Computed values

Mg2GaTaN4 (space group Pmn2_1, No. 31) / r²SCAN / nearest-neighbour Ta–N distance: 1.93 angstrom / nearest-neighbour Ga–N distance: 1.96 angstrom / nearest-neighbour Mg–N distance: 2.06 angstrom
Cs2SrPb(CO3)TeF2 (space group P-6m2, No. 187) / r²SCAN / mean atomic volume: 23.1 Å^3/atom
Mn2SiO3(OH)2·H2O (space group Pca21) / HSE / optical permittivity ε_opt: 2.84 / refraction index: 1.69 / optical birefringence: 0.023 / sub-gap reflectivity R: 0.065 / electronic polarizability αe: 11.0 Å³ per formula unit; vs experiment: refractive index 1.688 (nchwaningite, at 589 nm, middle principal value)
YTlSeTe (space group P-6m2), (11-20) surface, 10.5 Å film / r²SCAN / conduction band minimum below the vacuum level: 2.88 eV
FeCo3Al4 (space group P4/mmm, No. 123) / WC / DOS within ~0.2 eV of EF: 0.517 states/eV per atom / degree of spin polarisation around EF: -34.16 % / max. atomic spin moment ms: 0.344 μ_B
KIr2F11 (space group I4/mcm, No. 140) / r²SCAN / average QTAIM atomic volume of K: 20.1 Å3 / average QTAIM atomic volume of Ir: 11.0 Å3 / average QTAIM atomic volume of F: 15.3 Å3
Ni2FeO4 (space group Fd-3m, No. 227) / r²SCAN+U / shear modulus of elasticity: 56.0 GPa / modulus of elasticity in tension: 153 GPa / Poisson's ratio ν: 0.37 / ρ: 5.60 g/cm^3 / bulk modulus: 194 GPa / universal anisotropy index (5G_V/GR + KV/KR − 6): 1.2
indium(III) phosphide, holes / r²SCAN with spin–orbit coupling / Seebeck coefficient α for a doping density of 1e+18/cm³ at 600 K: 627 μV/K / Seebeck coefficient α for a doping density of 1e+19/cm³ at 600 K: 430 μV/K / Seebeck coefficient α for a doping density of 1e+20/cm³ at 600 K: 240 μV/K / Seebeck coefficient α for a doping density of 1e+21/cm³ at 600 K: 88 μV/K
Na8SrZnW2N8 (space group C2, No. 5) / HSE / formation energy per atom: -0.38 eV/atom
Cu3In2Cr4Se12 (space group C2/m, No. 12) / r²SCAN / average QTAIM atomic volume of Cu: 15.4 Å3 / average QTAIM atomic volume of In: 16.1 Å3 / average QTAIM atomic volume of Cr: 10.8 Å3 / average QTAIM atomic volume of Se: 27.3 Å3
Cs2Au2Tl (space group C2/c, No. 15) / r²SCAN / closest Au–Au contact distance: 2.90 angstrom / nearest-neighbour Au–Tl distance: 2.96 angstrom / nearest-neighbour Cs–Au distance: 3.58 angstrom
film of orthorhombic Y3Ge4 (001) on orthorhombic MgGeN2 (010) / r²SCAN+rVV10 (remark: this method failed a lab check: work of separation) / ideal work of separation (W_sep): 1.86 J/m^2
Hf2Fe3Si4 (space group Cmce) / r²SCAN / resistivity–mean free path product along the worst axis: 45.6 ×10⁻¹⁶ Ω m² / current spin polarization: 10 %
NbRh (space group P2/m) / r²SCAN / formation energy per atom: -0.44 eV/atom
C10H8BrS8 (space group C2/c, No. 15) / r²SCAN+rVV10 / ωp: 1.04 eV / rms Fermi velocity ⟨v_F²⟩^(1/2): 2.97 ×10⁵ m/s / electrical resistivity times electron MFP: 147 ×10⁻¹⁶ Ω m² / plasma frequency along the direction where it is lowest: 0.48 eV / maximum Drude plasma frequency: 1.59 eV / ρ0λ along the best axis: 64.7 ×10⁻¹⁶ Ω m²
PrMn2O5 (space group Pbam, No. 55) / r²SCAN+U / Λ50 (r2SCAN+U phonon BTE, 300 K): 127.3 nm / four-phonon contribution to the total scattering rate of heat-carrying phonons at 300 K (BTE, r2SCAN+U): 2.0 %
MnIr3Ga2 (space group Cmmm, No. 65) / r²SCAN / nearest-neighbour Ir–Ga distance: 2.58 angstrom / nearest-neighbour Mn–Ir distance: 2.64 angstrom
ordered ZnSe0.5S0.5 (space group P-4m2, No. 115), neutral Se vacancy, Se-rich conditions / r²SCAN / defect formation energy: 3.83 eV
Y6Ru5Zn (space group Cmmm, No. 65) / r²SCAN / DOS at the Fermi level: 0.49 per eV per atom
AuInSe2 (space group I-42m, No. 121) / r²SCAN and r²SCAN+rVV10 (remark: signs depend on the cell's orientation) / electro-optical coefficient r41: 2.89 pm/V / electro-optical coefficient r63: 1.58 pm/V
Mo2MnSnN (space group P4/mmm) / r²SCAN with spin–orbit coupling / anisotropy constant K: -1.95 MJ/m³ / E_MCA: -0.86 meV per magnetic atom / magnetic polarization J (spin only): 0.30 T
MnSF (space group P3m1) / PBEsol+DMFT (remark: not the ground state) / largest long-lived d-shell local moment in the paramagnetic state: 4.266 μ_B / maximum equal-time d-shell moment: 4.366 μ_B
Sc5CoPd2 (space group Pbam, No. 55) / r²SCAN / EFG Vzz (Co): -3.13 ×10²¹ V/m² / quadrupole asymmetry parameter for cobalt: 0.91 / abs(CQ) for Co: 31.8 MHz / highest-frequency Co NQR line: 6.22 MHz / EFG Vzz (Pd): 4.71 ×10²¹ V/m² / quadrupole asymmetry parameter for palladium: 0.71
Sc2TiMnSi2 (space group P-4m2, No. 115) / r²SCAN with spin–orbit coupling / magnetic polarization J (spin only): 0.15 T